Computed values

We ran PBEsol on Mo2MnMgO8 (P2) (remark: another spin order may be lower) and found that its total spin moment per formula unit is 5.00 μB.
When Fe6HfP4 (P-6m2) is calculated with r²SCAN, the net magnetic moment is 0.00 μB per formula unit.
When MgMn2C (R3m) is calculated with r²SCAN (remark: another spin order may be lower), the total spin moment per formula unit is 4.80 μB.
When AgPdHf4 (P4/mmm) is calculated with r²SCAN, the total spin moment is 0.00 μB/formula unit.
We ran r2SCAN+U on calcite-type CrBO3 and found that its net magnetic moment is 3.0 μB per formula unit.
We ran LDA on NiAg2Cu4 (R3m) and found that its net moment is 0.00 μB/formula unit.
We ran LDA on Co4Fe (R-3m) and found that its net moment is 8.72 μB per formula unit.
We ran PBEsol on Au2GdSi2 (I4/mmm) (remark: other calculations of this phase find no net moment) and found that its magnetic moment per formula unit is 6.92 μB.
When Ag7Fe (I4/mmm) is calculated with r²SCAN, the total magnetic moment per formula unit is 0.00 μB.
We ran r²SCAN on Mo2V4SrBaO16 (C2/m) (remark: another spin order may be lower) and found that its magnetic moment per formula unit is 4.00 μB.
When Cu2ZnGeSeS3 (Cm) is calculated with r²SCAN, the total spin moment is 0.00 μB/formula unit.
When Sc2CaO4 (Pnma) is calculated with SCAN, the magnetic moment is 0.00 μB per formula unit.